First-principles data

Within r2SCAN meta-GGA, Mg2Ir2Si (Immm) is found to have an elastic constant (C11) of 251 GPa, an elastic constant (C12) of 132 GPa, an elastic constant (C13) of 97.8 GPa, an elastic constant (C22) of 349 GPa, an elastic constant (C23) of 66.4 GPa and an elastic constant (C33) of 150 GPa.